Calculated properties

Task: estimate the r2SCAN0 result for CaO2 (Cmcm).
Answer: conventional cell volume 166.7 Å³ and number of atoms in the cell 12

Q: What does DFT-PBEsol give for CuSnP2 (I-42d)?
A: The cell volume V (16 atoms) is 331.5 Å³.

Task: estimate the DFT-PBEsol result for SrTeO4 (C2/c).
Answer: cell volume V (24 atoms) 342.0 Å³

Q: What does r2SCAN+SOC give for W2MoTa3B6 (C2)?
A: The conventional cell volume (Z = 2) is 257.9 Å³ and the volume per atom is 10.75 Å³.